Calculated properties

Within DFT (LDA), IrSe2 (space group P-3m1) is found to have a volume of the unit cell of 56.59 Å³ and a number of formula units Z of 1.
IrYB (space group P2_12_12_1, No. 19) was studied in DFT (r2SCAN), where its volume of the unit cell equals 192.5 Å³ and its number of formula units Z equals 4.
Y6As2Sb3Bi (space group C2/m, No. 12) was studied in MACE-MPA-0 (machine-learned potential), where its volume of the unit cell (Z = 2) equals 685.6 Å³.
AlN (space group Pbam, No. 55) was studied in DFT (r2SCAN), where its volume of the unit cell (16 atoms) equals 169.3 Å³ and its volume per atom equals 10.58 Å³.
Within DFT-PBEsol, Sn2PbBaO6 (space group Pmm2, No. 25) is found to have a volume of the unit cell of 139.1 Å³ and a number of formula units Z of 1.
Within MS1, La2W4SiGe3C2 (space group I4mm) is found to have a volume of the unit cell (24 atoms) of 399.0 Å³.
BiTe (space group P6_3/mmc, No. 194) was studied in rSCAN, where its volume of the unit cell (Z = 2) equals 166.1 Å³.
Ag2Ca3 (space group Immm, No. 71) was studied in MS0, where its volume of the unit cell (10 atoms) equals 296.5 Å³ and its volume per atom equals 29.65 Å³.
Within DFT (r2SCAN), ZnSiP2 (space group Pmn2_1, No. 31) is found to have a volume of the unit cell (8 atoms) of 152.5 Å³ and a volume per atom of 19.06 Å³.
NbInO4 (space group P2_12_12, No. 18) was studied in hybrid DFT (HSE06), where its volume of the unit cell equals 145.0 Å³ and its number of atoms in the cell equals 12.
Pt3W (space group Pm-3m, No. 221) was studied in AM05, where its volume of the unit cell (Z = 1) equals 59.93 Å³ and its volume per atom equals 14.98 Å³.
Bi2CaTe4 (space group R-3m, No. 166) was studied in r²SCAN+rVV10, where its volume of the unit cell (hexagonal axes) equals 723.2 Å³ and its number of formula units Z equals 3.
Mo4Nb (space group P-1, No. 2) was studied in BEEF-vdW, where its volume of the unit cell (Z = 1) equals 81.43 Å³.
Within DFT-PBE, hexagonal InGaO3 (space group P63/mmc) is found to have a volume of the unit cell of 119.7 Å³ and a number of formula units Z of 2.
Cs2RbIrO6 (space group Fm-3m) was studied in DFT-PBEsol, where its volume of the unit cell (Z = 4) equals 754.0 Å³ and its volume per atom equals 18.85 Å³.
Within hybrid DFT (HSE06), Ca2GeO4 (space group Pbam, No. 55) is found to have a volume of the unit cell (Z = 2) of 164.9 Å³.
NbBa2BiO6 (space group P4/mmm, No. 123) was studied in DFT (r2SCAN), where its volume of the unit cell equals 158.0 Å³ and its number of atoms in the cell equals 10.
Within vdW-DF-cx, Ni5Ta (space group P-62m, No. 189) is found to have a volume of the unit cell (6 atoms) of 68.87 Å³.
Al2Mn3PdZr2 (space group P3m1, No. 156) was studied in SevenNet-0 (machine-learned potential), where its volume of the unit cell equals 127.1 Å³ and its number of formula units Z equals 1.
Within optB86b-vdW, AlGaAsSb (space group R3m, No. 160) is found to have a volume of the unit cell (hexagonal axes) of 318.4 Å³ and a number of formula units Z of 3.
Within r²SCAN+rVV10, Tl2ReBr2F4 (space group C2/m) is found to have a volume of the unit cell of 380.2 Å³, a number of formula units Z of 2 and a volume per atom of 21.12 Å³.
Li2RhGa (space group F-43m) was studied in hybrid DFT (HSE06), where its volume of the unit cell (16 atoms) equals 210.0 Å³.
Within DFT-PBEsol, In2LuBa (space group P4/mmm, No. 123) is found to have a volume of the unit cell (4 atoms) of 117.9 Å³.
Ni4CaSi2 (space group P4_2/mnm, No. 136) was studied in DFT-PBEsol, where its volume of the unit cell equals 182.4 Å³ and its number of atoms in the cell equals 14.